Computed values

CdSiAsP in #9, interstitial H atom (H(i)), in the growth regime where the defect forms most readily | r²SCAN with HSE06 band edges | formation energy at the VBM for charge state +1 0.66 eV | formation energy at the VBM for charge state -1 2.86 eV
double perovskite Ca3TeO6, Sb-on-Te substitution (Sb(Te)), in the growth regime where the defect forms most readily | r²SCAN with HSE06 band edges (remark: further charges may be stable) | formation energy at the VBM for charge state 0 0.91 eV | formation energy at the VBM for charge state -1 2.29 eV
Si2ON2 in #36, O vacancy (V(O)), in the growth regime where the defect forms most readily | r²SCAN with HSE06 band edges (remark: further charges may be stable) | formation energy at the VBM for charge state +2 -1.34 eV | formation energy at the VBM for charge state +1 0.20 eV | formation energy at the VBM for charge state 0 1.29 eV | formation energy at the VBM for charge state -1 7.00 eV | formation energy at the VBM for charge state -2 13.45 eV | formation energy at the VBM for charge state -3 20.19 eV
GeSi2As3 in #12, Ge vacancy (V(Ge)), in the growth regime where the defect forms most readily | r²SCAN+rVV10 with HSE06 band edges (remark: further charges may be stable) | formation energy at the VBM for charge state 0 1.90 eV | formation energy at the VBM for charge state -1 2.71 eV | formation energy at the VBM for charge state -2 3.83 eV | formation energy at the VBM for charge state -3 5.32 eV | formation energy at the VBM for charge state -4 6.86 eV